{"formula": "C7H12AlBCl6N2", "sg": "P21", "xc": "r2SCAN+rVV10", "n-type DOS effective mass [m0]": 16, "effective conduction band density of states (300 K) [cm⁻³]": 1.6e+21, "energy separation between the two lowest conduction bands [eV]": 0.00, "effective mass of a hole (m*h) [m0]": 46, "valence-band density-of-states effective mass [m0]": 19, "valence band effective density of states Nv at 300 K [cm⁻³]": 2e+21}
{"formula": "Sr6SbP3", "sg": "P21/m", "xc": "r2SCAN+rVV10", "n-type DOS effective mass [m0]": 0.40, "effective conduction band density of states (300 K) [cm⁻³]": 6.4e+18, "energy separation between the two lowest conduction bands [eV]": 0.05, "effective mass of a hole (m*h) [m0]": 0.57, "valence-band density-of-states effective mass [m0]": 2.1, "valence band effective density of states Nv at 300 K [cm⁻³]": 7.8e+19}